Task: estimate the r2SCAN+rVV10 result for AgSi3As5 (P21/m, No. 11).
Answer: total spin moment per formula unit 0.00 μB